We ran DFT (r2SCAN) on ordered Mg<sub>0.25</sub>Zn<sub>0.75</sub>Cl<sub>2</sub> [C2] and found that its conventional cell volume (24 atoms) is 637.4 Å³.

We ran HISS on SrAg<sub>4</sub>P<sub>2</sub> [R-3m] and found that its conventional cell volume (hexagonal axes) is 418.4 Å³ and its number of atoms in the cell is 21.

We ran rev-vdW-DF2 on TaSn<sub>3</sub>S<sub>7</sub>Se [P3m1] and found that its conventional cell volume is 271.2 Å³ and its number of atoms in the cell is 12.

We ran PBEsol+D3(BJ) on SiAsH [P3m1] and found that its conventional cell volume is 52.44 Å³ and its number of formula units Z is 1.

We ran DFT (r2SCAN) on Lu5Se4P [I4/mmm] and found that its conventional cell volume (20 atoms) is 438.8 Å³ and its volume per atom is 21.94 Å³.

We ran BEEF-vdW on Hf<sub>2</sub>SnAs<sub>3</sub> [P-4m2] and found that its conventional cell volume (6 atoms) is 123.3 Å³.

When Lu<sub>4</sub>AlSiNO<sub>8</sub> [P2<sub>1</sub>/c] is calculated with DFT (r2SCAN), the conventional cell volume is 769.0 Å³, the number of atoms in the cell is 60 and the volume per atom is 12.82 Å³.

When ordered MgAs<sub>0.75</sub>P<sub>1.25</sub> [P1] is calculated with MACE-MPA-0 (machine-learned potential), the conventional cell volume (12 atoms) is 296.6 Å³ and the volume per atom is 24.71 Å³.